Task: estimate the GFN1-xTB (tight binding) result for InBi₄Se₇ (indium bismuth selenide) (P3̄m1).
Answer: unit cell volume 304.7 Å³, number of formula units Z 1 and volume per atom 25.39 Å³

Q: What does WC give for Zr₃Si₃N₈ (Pm)?
A: The volume of the conventional unit cell (14 atoms) is 190.4 Å³.

Task: estimate the r2SCAN result for RbCuMnS₃ (rubidium copper manganese sulfide) (P2₁/m).
Answer: unit cell volume 256.7 Å³, number of atoms in the cell 12 and volume per atom 21.39 Å³

Q: What does r2SCAN+rVV10 give for Cs₂HgCl₄ (cesium mercury chloride) (P2₁/c)?
A: The cell volume is 962.9 Å³ and the number of formula units Z is 4.

Task: estimate the r2SCAN result for MnRh₂WO₈ (manganese rhodium tungsten oxide) (Cmmm).
Answer: unit cell volume (24 atoms) 252.2 Å³

Task: estimate the PBEsol result for InP (indium phosphide) (P4₂/mnm).
Answer: unit cell volume 214.7 Å³, number of atoms in the cell 8 and volume per atom 26.83 Å³

Q: What does PBE give for the Cu-In-Bi compound Cu₆InBi (Pmm2)?
A: The volume of the unit cell (Z = 1) is 124.3 Å³.

Task: estimate the HSE06 result for ScVO₄ (scandium vanadium oxide) (Cmcm).
Answer: conventional cell volume 313.2 Å³, number of formula units Z 4 and volume per atom 13.05 Å³